{"compound": "Cs4Cu3NiF12", "space_group": "Im-3m, #229", "method": "PBE+U", "unit-cell volume (40 atoms) [Å³]": 617.2}
{"compound": "GeSi3C4", "space_group": "Pmn21, #31", "method": "r2SCAN meta-GGA", "unit-cell volume (16 atoms) [Å³]": 171.4}